DFT-r2SCAN run on cubic Al2Cu6Ca3 (space group Im-3m) finished: mean Bader basin volume V_Bader of Ca = 14.6 Å3, mean Bader basin volume V_Bader of Cu = 19.4 Å3, mean Bader basin volume V_Bader of Al = 16.6 Å3
r2SCAN+U run on monoclinic V5O12 (space group P21/c) finished: shear modulus = 34.3 GPa, E-modulus = 83.2 GPa, Poisson's ratio = 0.21, theoretical density = 2.97 g/cc, B = 44.1 GPa, universal anisotropy factor AU = 0.52
DFT-r2SCAN run on hexagonal PtLa2Si3 (space group P6/mmm) finished: mean Bader basin volume V_Bader of La = 22.0 Å3, mean Bader basin volume V_Bader of Pt = 27.2 Å3, mean Bader basin volume V_Bader of Si = 20.3 Å3
r2SCAN+rVV10 with HSE06 band edges run on CaGe2O5(100)/yttrium oxyfluoride (0001) interface finished: VBM of the film relative to the substrate = -0.663 eV, CBM of the film relative to the substrate = -2.65 eV
MACE-MPA-0 (machine-learned potential) run on Zr3Ga4 (space group Immm), +1% biaxial strain in the (001) plane, other dimensions held finished: strain energy per atom = 2.914 meV per atom, average in-plane normal stress (+ tensile, − compressive) = 2.410 GPa
DFT-r2SCAN run on orthorhombic AlZn2Pd3Zr3 (space group Amm2) finished: average QTAIM charge of Zr = 1.63 e, average QTAIM charge of Pd = -1.87 e, average QTAIM charge of Zn = -0.24 e, average QTAIM charge of Al = 1.19 e
SOGGA run on tetragonal ZnAgZr2 (space group P4/mmm) finished: average DOS within approximately ±0.2 eV of the Fermi level = 0.946 states/eV per atom, mean Fermi speed = 3.577 10⁵ m/s
r2SCAN+rVV10 with HSE06 band edges run on P63mc CdBr2(0001) [4H polytype] on P-3m1 Pd3P2S8(0001) finished: VBM of the film relative to the substrate = -0.796 eV, CBM of the film relative to the substrate = 0.568 eV